DFT results

Task: estimate the r²SCAN result for CuPdSe [C2/m].
Answer: energy above the convex hull 107 meV atom⁻¹, energy of cohesion 3.67 eV atom⁻¹, N(E$_F$) 0.50 per eV per atom, bare Sommerfeld coefficient 3.57 mJ/(mol K²) and D$_{calc}$ 8.32 g/cc

Task: estimate the r²SCAN result for Au$_2$CaSn$_2$ [C2/m].
Answer: energy above the convex hull 31 meV atom⁻¹, energy of cohesion 3.59 eV atom⁻¹, N(E$_F$) 0.35 per eV per atom, bare Sommerfeld coefficient 4.15 mJ/(mol K²), D$_{calc}$ 9.12 g/cc and energy of formation including the spin-orbit interaction -0.516 eV atom⁻¹

Q: What does r²SCAN give for AlGaPt$_4$ [Cmcm]?
A: The energy above the convex hull is 59 meV atom⁻¹, the energy of cohesion is 5.54 eV atom⁻¹, the N(E$_F$) is 0.37 per eV per atom, the bare Sommerfeld coefficient is 5.16 mJ/(mol K²), the D$_{calc}$ is 16.26 g/cc and the energy of formation including the spin-orbit interaction is -0.644 eV atom⁻¹.

Q: What does PBEsol+DMFT give for In$_2$Ni$_3$Se$_2$ [R$\bar{3}$m] (ε$_{biax}$ = +2% in the (0001) plane, all other strains zero)?
A: The electronic specific-heat coefficient γ is 10.423 mJ/(mol K²).

Task: estimate the r2SCAN+U result for O$_4$TiV [C2/m].
Answer: C$_v$(50 K) 9.6 J/(mol K), C$_v$(100 K) 36.6 J/(mol K), C$_v$(200 K) 82.8 J/(mol K), C$_v$(298 K) 108.6 J/(mol K), C$_v$(600 K) 136.2 J/(mol K) and C$_v$(1000 K) 144.6 J/(mol K)

Q: What does r²SCAN give for B2 AlSc [Pm$\bar{3}$m]?
A: The energy above the convex hull is 7 meV atom⁻¹, the energy of cohesion is 4.28 eV atom⁻¹, the N(E$_F$) is 0.36 per eV per atom, the bare Sommerfeld coefficient is 1.70 mJ/(mol K²) and the D$_{calc}$ is 3.12 g/cc.

Task: estimate the r2SCAN+rVV10 result for Y$_2$O$_3$-ZrO$_2$-La$_2$O$_3$ glass (molar ratio 26.7:51.9:21.5) (remark: a learned potential made the glass).
Answer: phonon entropy at room temperature 2.63 k_B per atom and zero point energy E$_{ZP}$ 59.1 meV atom⁻¹

Q: What does r²SCAN give for Fe$_{15}$GaGe$_4$ [P4/mmm]?
A: The energy above the convex hull is 0.0 meV atom⁻¹, the energy of cohesion is 4.50 eV atom⁻¹, the N(E$_F$) is 0.38 per eV per atom, the bare Sommerfeld coefficient is 17.8 mJ/(mol K²) and the D$_{calc}$ is 8.13 g/cc.

Task: estimate the r2SCAN+U result for CrKO$_7$V$_2$ [P2/c].
Answer: C$_v$(50 K) 29 J/(mol K), C$_v$(100 K) 80 J/(mol K), C$_v$(200 K) 157 J/(mol K), C$_v$(298 K) 200 J/(mol K), C$_v$(600 K) 249 J/(mol K) and C$_v$(1000 K) 264 J/(mol K)

Q: What does r²SCAN give for CrCuPd$_3$ [C2/c]?
A: The energy above the convex hull is 23 meV atom⁻¹, the energy of cohesion is 4.06 eV atom⁻¹, the N(E$_F$) is 0.73 per eV per atom, the bare Sommerfeld coefficient is 8.55 mJ/(mol K²) and the D$_{calc}$ is 10.19 g/cc.

Q: What does r²SCAN give for CuMn$_3$Ti$_4$ [Pmmm]?
A: The energy above the convex hull is 27 meV atom⁻¹, the energy of cohesion is 4.15 eV atom⁻¹, the N(E$_F$) is 1.00 per eV per atom, the bare Sommerfeld coefficient is 18.88 mJ/(mol K²) and the D$_{calc}$ is 6.01 g/cc.

Q: What does r2SCAN, quasi-harmonic to first order, at constant pressure, with the electrons' part, if any give for Ca$_2$HfO$_4$ [Pbam]?
A: The heat capacity at constant pressure at room temperature (r2SCAN) is 142.1 J/(mol K).